{"formula": "monoclinic Bi₇TiSb₂₄Se₄₈", "sg": "Cm, No. 8", "xc": "r²SCAN+rVV10", "cell volume V [Å³]": 4526, "number of atoms in the cell": 160}
{"formula": "rhombohedral SbI₃", "sg": "R3c, No. 161", "xc": "r²SCAN+rVV10", "cell volume (hexagonal axes) [Å³]": 1014, "number of formula units Z": 6, "volume per atom [Å³]": 42.27}
{"formula": "cubic Ni₇Ag", "sg": "Fm3̄m, No. 225", "xc": "PBEsol", "unit cell volume (Z = 4) [Å³]": 357.8}
{"formula": "monoclinic ordered Cs₀.₂K₀.₈H", "sg": "C2/m, No. 12", "xc": "r2SCAN", "volume of the unit cell [Å³]": 491.9, "number of atoms in the cell": 20}
{"formula": "hexagonal La₃Au₃PbSn₂", "sg": "P6₃mc, No. 186", "xc": "r2SCAN", "volume of the conventional unit cell [Å³]": 503.5, "number of atoms in the cell": 18}
{"formula": "orthorhombic CuSe₃Br", "sg": "Pmna, No. 53", "xc": "r2SCAN", "unit cell volume [Å³]": 526.8, "number of atoms in the cell": 20, "volume per atom [Å³]": 26.34}
{"formula": "tetragonal LiIn₂PS₂", "sg": "I4̄m2, No. 119", "xc": "PBEsol", "cell volume [Å³]": 280.1, "number of atoms in the cell": 12}
{"formula": "monoclinic ordered SrCaSn₀.₂₅Ge₀.₇₅", "sg": "Pm, No. 6", "xc": "vdW-DF-C09", "unit cell volume (12 atoms) [Å³]": 368.5}
{"formula": "trigonal ZnZrB₄C₁₆N₁₆", "sg": "P3̄m1, No. 164", "xc": "r²SCAN+rVV10", "cell volume V [Å³]": 576.1, "number of atoms in the cell": 38}
{"formula": "rhombohedral Sb₄TeSe₅", "sg": "R3̄m, No. 166", "xc": "r²SCAN+rVV10", "unit cell volume (hexagonal axes) [Å³]": 842.7, "number of formula units Z": 3}
{"formula": "rhombohedral InAl₆P₇", "sg": "R3m, No. 160", "xc": "PET-OMat-S+D3(BJ) (machine-learned potential)", "unit cell volume (hexagonal axes, Z = 3) [Å³]": 879.7, "volume per atom [Å³]": 20.94}
{"formula": "cubic MgTaIr₂", "sg": "Fm3̄m, No. 225", "xc": "LDA", "unit-cell volume (16 atoms) [Å³]": 239.1, "volume per atom [Å³]": 14.94}
{"formula": "tetragonal VPd₃", "sg": "P4/mmm, No. 123", "xc": "SevenNet-0 (machine-learned potential)", "unit cell volume [Å³]": 59.73, "number of atoms in the cell": 4}
{"formula": "monoclinic InSb₂GaAlAs₅", "sg": "Cm, No. 8", "xc": "LDA", "unit-cell volume [Å³]": 521.8, "number of formula units Z": 2}
{"formula": "Au5Sn", "sg": "C2/m", "xc": "PBEsol", "unit cell volume [Å³]": 215.1, "number of formula units Z": 2}
{"formula": "orthorhombic PdCo₆AgIn₄", "sg": "Pmm2, No. 25", "xc": "PBE", "volume of the unit cell (12 atoms) [Å³]": 206.1}